Simulation summary

GaAl$_{2}$InSc$_{2}$N$_{6}$ (space group Pm) was studied in PBEsol, where its V/N equals 10.2 Å3/atom.
Within r2SCAN+U+rVV10, ferrous iodide (space group C2/m) is found to have an average Bader charge of Fe of 1.07 e and an average Bader charge of I of -0.54 e.
Within r2SCAN, the (11-20) surface of Y2SiSe (space group R-3m) (12.1 Å film) is found to have an electron work function of 3.69 eV.
P incorporated on the S sublattice ($\mathrm{P_{S}}$) in orthorhombic iron disulphide (in the growth that favours it most) was studied in r2SCAN with HSE06 band edges (remark: further charges may be stable), where its energy of formation for net charge 0 with the electron chemical potential at the VBM equals 0.38 eV and its energy of formation for net charge -1 with the electron chemical potential at the VBM equals 1.39 eV.